Computed values

Within strained cells' stresses (r2SCAN), orthorhombic CdSbAs in Pna21, no. 33 (temperature: 900, bands: hse06, carriers: electrons, doping: 19) is found to have a longitudinal (P-wave) modulus fed into AMSET of 68 GPa.

tetragonal AgLi8 in I4/mmm, no. 139 was studied in PET-OMAD-S (machine-learned potential), where its polycrystalline shear modulus in the Voigt-Reuss-Hill approximation equals 8.07 GPa, its E_Hill equals 21.11 GPa, its stiffness matrix element C11 equals 33.51 GPa, its stiffness matrix element C12 equals 6.35 GPa, its stiffness matrix element C13 equals 14.90 GPa and its stiffness matrix element C33 equals 25.58 GPa.

Within r2SCAN+rVV10 with HSE06 band edges, a cubic SrTiO3(100)/tetragonal Sr2ZnN2(001) junction is found to have a valence band offset E_v(SrTiO3) − E_v(Sr2ZnN2) of -1.09 eV and a conduction band offset E_c(SrTiO3) − E_c(Sr2ZnN2) of 0.62 eV.

Within r2SCAN+U shifted to the HSE06 gap, rhombohedral Mn3Na2Cl8 in R-3m, no. 166 is found to have an energy at which direct absorption first reaches 1 per micrometre of 5.89 eV, a calculated absorption threshold measured from the band-gap energy of 0.92 eV, an energy at which direct absorption first reaches 10 per micrometre of 6.65 eV, a 589 nm absorption coefficient due to k-conserving transitions of 0.00 per μm and a theoretical maximum power conversion efficiency of a 0.5 μm thick solar cell from direct absorption of 0.0 %.